Computed values

compound	symmetry	method	remark	result
Hf2RhCu	P4/mmm	r²SCAN+SOC	-	unit-cell volume (Z = 1) 67.73 Å³; volume per atom 16.93 Å³
Sc2Ge2S5	#164	rev-vdW-DF2	-	unit cell volume (9 atoms) 186.0 Å³
CsRb3Sr2Ca2As4	Fmm2	DFT (r2SCAN)	-	volume of the unit cell 1818 Å³; number of formula units Z 4
MgPb2SnS4	P2/m	SCAN	-	unit cell volume 189.1 Å³; number of atoms in the cell 8; volume per atom 23.64 Å³
W3Nb12La2O37	#12	DFT (r2SCAN)	-	volume of the conventional unit cell 1474 Å³; number of formula units Z 2
Al2AsSb	#115	revPBE	-	unit cell volume 108.7 Å³; number of formula units Z 1; volume per atom 27.17 Å³
lead diselenide	#60	DFT (r2SCAN)	-	volume of the conventional unit cell 376.5 Å³; number of formula units Z 4
Al2Ag2SeS3	#5	hybrid DFT (HSE06)	-	unit cell volume 355.0 Å³; number of formula units Z 2
TiPdHg2	P4/mmm	MS-PBEl	not the ground state	volume of the conventional unit cell 73.43 Å³; number of atoms in the cell 4
Sr3NiO4	Pmmm	r²SCAN+U	-	unit cell volume (8 atoms) 119.1 Å³
hafnium monosilicide	#63	MACE-MPA-0 (machine-learned potential)	doubtful: it relaxed to a cell whose proportions differ from the given one's by over 8%	volume of the unit cell (Z = 4) 155.2 Å³
As2Te2Se	#4	r²SCAN+rVV10	-	cell volume (Z = 4) 584.0 Å³